First-principles data

When BaCaAl7Ga (P2, monoclinic) is calculated with MACE-MPA-0 (machine-learned potential), the unit cell volume is 224.2 Å³ and the number of formula units Z is 1.

We ran r2SCAN+D3(BJ) on PdAu5Cu4 (Cmmm, orthorhombic) and found that its volume of the unit cell is 291.5 Å³ and its number of formula units Z is 2.

We ran DFT-r2SCAN on Cm2SiO4(CO3) (P-1) and found that its unit cell volume is 267.3 Å³ and its number of atoms in the cell is 22.

We ran r2SCAN+rVV10 on Dy4Mg2ZrGeO12 (P-1, triclinic) and found that its conventional cell volume (Z = 1) is 229.0 Å³.

We ran DFT-r2SCAN on Au4Be3 (I4/mmm, tetragonal) and found that its cell volume (14 atoms) is 188.6 Å³.

We ran DFT-HSE06 on CsMg4Bi3 (P4/mmm) and found that its unit cell volume (Z = 1) is 271.7 Å³ and its volume per atom is 33.96 Å³.

We ran PET-MAD-S 1.6 (machine-learned potential) on ordered Hg0.4Zn0.6S0.2Te0.8 (R3m, rhombohedral) and found that its unit-cell volume (hexagonal axes, 30 atoms) is 878.7 Å³ and its volume per atom is 29.29 Å³.

When Rb2Au3 (Immm, orthorhombic) is calculated with DFT-r2SCAN, the unit cell volume is 291.6 Å³, the number of formula units Z is 2 and the volume per atom is 29.16 Å³.

When alpha-Ag3VO4 is calculated with revPBE+D3, the unit-cell volume is 458.9 Å³, the number of formula units Z is 4 and the volume per atom is 14.34 Å³.

We ran RPBE on InBiF4 (Cmmm, orthorhombic) and found that its unit cell volume (Z = 2) is 270.1 Å³ and its volume per atom is 22.51 Å³.

When Ni6Zn2N (P4/mmm) is calculated with DFT-r2SCAN, the volume of the unit cell (Z = 1) is 95.51 Å³.

We ran HISS on Ti2Mo2GeSi (P4mm, tetragonal) and found that its cell volume is 91.96 Å³ and its number of formula units Z is 1.